{"formula": "chalcopyrite CdSnP2", "sg": "I-42d", "xc": "PBEsol", "volume of the unit cell [Å³]": 401.4, "number of atoms in the cell": 16}
{"formula": "elemental bromine", "sg": "I4/mmm", "xc": "HSE06+D3(BJ)", "volume of the unit cell (2 atoms) [Å³]": 54.57}
{"formula": "LiZnAsO4·H2O", "sg": "Pna21", "xc": "r2SCAN", "volume of the unit cell [Å³]": 462.4, "number of atoms in the cell": 40, "volume per atom [Å³]": 11.56}
{"formula": "NbPt6Ga", "sg": "Fm-3m", "xc": "r2SCAN", "volume of the unit cell (32 atoms) [Å³]": 490.2, "volume per atom [Å³]": 15.32}
{"formula": "Ir5Zn2B2As", "sg": "P4/mbm", "xc": "r2SCAN", "volume of the unit cell [Å³]": 256.8, "number of atoms in the cell": 20, "volume per atom [Å³]": 12.84}
{"formula": "gallium monoselenide", "sg": "Cm", "xc": "rVV10", "volume of the unit cell (Z = 4) [Å³]": 205.0}
{"formula": "PdWS2Se2", "sg": "C2/m", "xc": "r2SCAN+rVV10", "volume of the unit cell (Z = 2) [Å³]": 239.0}
{"formula": "alpha-cobalt metal", "sg": "P63/mmc", "xc": "vdW-DF3-opt2", "volume of the unit cell (2 atoms) [Å³]": 21.16}
{"formula": "Mg4Pt2GaSi", "sg": "P-6m2", "xc": "r2SCAN", "volume of the unit cell (8 atoms) [Å³]": 138.2}
{"formula": "ZrAsS", "sg": "P4/nmm", "xc": "r2SCAN", "volume of the unit cell (Z = 2) [Å³]": 110.4}
{"formula": "Cu4In3AlO8", "sg": "P2/m", "xc": "PET-OMAD-S (machine-learned potential)", "volume of the unit cell [Å³]": 202.9, "number of formula units Z": 1, "volume per atom [Å³]": 12.68}
{"formula": "Zn2GaSi", "sg": "Fm-3m", "xc": "PBE", "volume of the unit cell (Z = 4) [Å³]": 268.4}
{"formula": "Mo6C2AsP", "sg": "Amm2", "xc": "PBEsol", "volume of the unit cell [Å³]": 259.5, "number of formula units Z": 2}
{"formula": "GeHf2O6", "sg": "C222", "xc": "SevenNet-0 (machine-learned potential)", "volume of the unit cell (18 atoms) [Å³]": 400.7}
{"formula": "AuCu2Al", "sg": "Pmmm", "xc": "MACE-MPA-0 (machine-learned potential)", "volume of the unit cell [Å³]": 56.38, "number of formula units Z": 1}
{"formula": "ordered Nb2MoSi1.5Ge0.5", "sg": "Immm", "xc": "PBEsol", "volume of the unit cell (40 atoms) [Å³]": 611.8, "volume per atom [Å³]": 15.30}
{"formula": "PdRh3", "sg": "Pm-3m", "xc": "PET-OMat-S (machine-learned potential)", "volume of the unit cell (4 atoms) [Å³]": 57.34}
{"formula": "gallium mononitride", "sg": "Cmc21", "xc": "r2SCAN", "volume of the unit cell (Z = 4) [Å³]": 91.48, "volume per atom [Å³]": 11.44}
{"formula": "Hf3Si3N8", "sg": "R3", "xc": "TPSS", "volume of the unit cell (hexagonal axes) [Å³]": 489.8, "number of formula units Z": 3, "volume per atom [Å³]": 11.66}
{"formula": "ZrPd2Cu", "sg": "I4/mmm", "xc": "AM05", "volume of the unit cell (8 atoms) [Å³]": 121.1}
{"formula": "HfSnPtS6", "sg": "P3m1", "xc": "HSE06+D3(BJ)", "volume of the unit cell (Z = 1) [Å³]": 179.7}
{"formula": "Zr2Al3", "sg": "P4/m", "xc": "HISS+SOC", "volume of the unit cell [Å³]": 184.8, "number of atoms in the cell": 10}
{"formula": "BaCoO2", "sg": "P3121", "xc": "rigid-ion Morse (force field)", "volume of the unit cell [Å³]": 207.5, "number of atoms in the cell": 12}
{"formula": "SnPbO2", "sg": "Cm", "xc": "LDA", "volume of the unit cell (16 atoms) [Å³]": 277.5}